{"formula": "Ca3PCl3", "sg": "Pm-3m", "xc": "r2SCAN+rVV10 and r2SCAN", "mean longitudinal polar phonon [meV]": 37}
{"formula": "orthorhombic BaNiC₂", "sg": "Amm2", "xc": "r2SCAN", "mean longitudinal polar phonon [meV]": 24}
{"formula": "tetragonal LaBiCu₂O₂S₂", "sg": "P4mm", "xc": "r2SCAN", "mean longitudinal polar phonon [meV]": 35}
{"formula": "rhombohedral CaIn₂P₂", "sg": "R3̄m", "xc": "r2SCAN+rVV10 and r2SCAN", "mean longitudinal polar phonon [meV]": 40}